First-principles data

At the G0W0@r2SCAN level, Ga<sub>2</sub>GeTe (I-42d) shows a least direct gap by G0W0 from r2SCAN of 1.18 eV and an excess of the least direct gap over the band gap by G0W0 from r2SCAN of 0.00 eV. At the HSE06 level, orthorhombic Pr2USe5 (Pnma) (remark: 4f levels left out) shows a calculated band gap of 1.43 eV.